First-principles data

ZrTiZnIn (space group P4mm)
functional: DFT-PBEsol
remark: without LO-TO splitting
top zone-centre optical mode: 231 cm⁻¹

double perovskite Sr2LuNbO6
functional: DFT-r2SCAN
single-crystal elastic constant C11: 255 GPa
single-crystal elastic constant C12: 115 GPa
single-crystal elastic constant C13: 96.9 GPa
single-crystal elastic constant C22: 255 GPa
single-crystal elastic constant C23: 85.4 GPa
single-crystal elastic constant C33: 279 GPa

carbon diselenide (space group P42/mnm), pressure: 2 GPa
functional: DFT-HSE06
remark: doubtful
hole conductivity effective mass (directional harmonic mean): 0.553 m0

Pb2InNpCl8 (space group P2/m)
functional: r2SCAN+U
E_above_hull: 67 meV per atom
volumetric mass density: 4.36 g/cc

C18H14CuN8O8S2 (space group P-1)
functional: r2SCAN+rVV10
3d orbital population per Cu atom (occupied states): 9.2
occupied Cu 3d band centre relative to the VBM: -2.29 eV
2p orbital population per C atom (occupied states): 2.3
occupied C 2p band centre relative to the VBM: -5.90 eV
2p orbital population per O atom (occupied states): 4.7
occupied O 2p band centre relative to the VBM: -3.63 eV

Ni3Zn (space group Pm-3m)
functional: DFT-r2SCAN
plasma energy: 5.60 eV
root-mean-square Fermi velocity: 4.60 ×10⁵ m/s
product of electrical resistivity ρ and carrier mean free path λ: 8.48 ×10⁻¹⁶ Ω m²
spin polarization of the current: 20 %

Rb2NbSCl5 (space group I4mm)
functional: r2SCAN+rVV10
in-plane (ab) hole effective mass: 3.3 m0
mh* (∥ c): 1.1 m0

Rb2GdScS4 (space group P-3m1)
functional: r2SCAN+rVV10
maximum spin moment within an atomic sphere: 6.96 μB

AgAuTeSe3 (space group P21/m)
functional: HSE06 + SOC
undoped thermopower at 300 K with ∇T along the direction of best electrical conduction: -337 uV/K
undoped thermopower at 600 K with ∇T along the direction of best electrical conduction: -196 uV/K
undoped thermopower at 900 K with ∇T along the direction of best electrical conduction: -161 uV/K
intrinsic S at T = 300 K along the principal axis with the second-largest σ: 379 uV/K
intrinsic S at T = 600 K along the principal axis with the second-largest σ: 224 uV/K
intrinsic S at T = 900 K along the principal axis with the second-largest σ: 148 uV/K

LiPaSnS4 (space group Imma)
functional: r2SCAN+rVV10
shortest Li–S bond length: 2.54 angstrom
shortest Pa–S bond length: 2.58 angstrom
shortest Sn–S bond length: 2.83 angstrom

Ba3Rh (space group C2/m)
functional: r2SCAN+rVV10
volume per atom: 47.6 Å³/atom

CaCrOTe2 (space group C2/m), (001) surface, ending in Te over Cr
functional: DFT-r2SCAN
work function φ: 5.20 eV

MoRh4 (space group I4/m)
functional: DFT-r2SCAN
unscreened free-electron (Drude) plasma energy: 5.43 eV
lowest of the three principal unscreened plasma energies: 5.26 eV
first (lowest) plasmon energy: 9.65 eV
LSPR quality factor −ε′/ε″ (λ = 633 nm): 0.50
total solar absorptance of an opaque surface: 24 %
visible light transmittance of a 10 nm film: 8 %

WFeCo2 (space group Fm-3m)
functional: DFT-r2SCAN
5d orbital population per W atom (occupied states): 5.3
mean energy of the filled tungsten 5d states measured from the Fermi level: -3.45 eV
3d orbital population per Fe atom (occupied states): 6.6
mean energy of the filled iron 3d states measured from the Fermi level: -3.74 eV
3d orbital population per Co atom (occupied states): 7.7
mean energy of the filled cobalt 3d states measured from the Fermi level: -3.32 eV

YHf3N4 (space group R-3m)
functional: DFT-r2SCAN
formation energy per atom: -1.92 eV atom⁻¹

(110) La3Sc2Al3O12 surface (space group Ia-3d)
functional: DFT-r2SCAN
surface ionization energy: 4.47 eV

Na9Li3BiNb3O16 (space group R3m), (13-41) surface
functional: DFT-r2SCAN
surface energy per unit area: 0.72 J m⁻²

Ca3Pd2Sb3 (space group Cmcm)
functional: DFT-r2SCAN
DOS at the Fermi level: 0.26 per eV per atom

Nb6RuIn (space group Pm-3)
functional: DFT-r2SCAN
electron-phonon resistivity at 300 K: 58.0 μΩ·cm

BaTiSiO5 (space group C2/c)
functional: r2SCAN shifted to the HSE06 gap
refractive index (589 nm, nearly ⊥ bc plane): 1.95
refractive index along the b axis at 589 nm: 2.01
principal refractive index at 589 nm (axis inclined 3° to c): 2.18

Bi2ZnPtO6 (space group P21/c)
functional: DFT-r2SCAN
electronic part of the relative permittivity (εel): 7.24
ε_ion: 21.1
refractive index (RI): 2.69
birefringence Δn: 0.265
sub-bandgap reflectance: 0.210
clamped-ion polarisability: 20.4 Å³ per formula unit

(100) Zr3NbO surface (space group Pm-3m)
functional: r2SCAN+rVV10
surface energy per unit area: 1.95 J m⁻²

GaTaO4 (space group Cmmm)
functional: vdW-DF2
transverse acoustic velocity vT in polycrystalline form: 3.521 km/s
θD from the mean sound velocity: 512.7 K

BaZnSe2 (space group P42/m)
functional: r2SCAN+rVV10
shortest Zn–Se bond length: 2.49 angstrom
shortest Ba–Se bond length: 3.22 angstrom

Re5Fe3 (space group Cmmm)
functional: DFT-r2SCAN
remark: without LO-TO splitting
top zone-centre optical mode: 238 cm⁻¹

Nb2MnAl5 (space group P4/nmm)
functional: DFT-r2SCAN
B0: 127 GPa

Ba2Cu(BO3)2 (space group C2/m)
functional: r2SCAN and HSE06
electronic part of the relative permittivity (εel): 3.22
ε_ion: 5.80
refractive index (RI): 1.79
birefringence Δn: 0.136
sub-bandgap reflectance: 0.081
clamped-ion polarisability: 15.2 Å³ per formula unit

FeSnSbO6 (space group P42nm)
functional: r2SCAN+U
me* (∥ ab): 23 m0
effective mass of electrons along the crystallographic c axis: 2.1 m0

La8Fe4Ti4SiAs3N12 (space group P4mm)
functional: DFT-r2SCAN
volume per atom: 16.0 Å³/atom

Bi2O(SO4)2 (space group P-1), neutral S vacancy, S-rich chemical potentials, position 2i, (x, y, z) = (0.34, 0.08, 0.58)
functional: DFT-r2SCAN
energy of formation: 7.93 eV

NaBeAs (space group P-6m2), lattice fixed to that of NaBeP
functional: PET-OMAD-S (machine-learned potential)
min. optical phonon freq. at Γ (imag. as negative): 146.2 cm⁻¹

Ba2Au4Ge5 (space group Fmmm)
functional: DFT-r2SCAN
Vzz(Ba): 4.93 ×10²¹ V/m²
Ba-site field-gradient asymmetry parameter: 0.69
absolute value of eQV_zz/h at the barium nucleus: 28.1 MHz
highest Ba NQR frequency: 15.1 MHz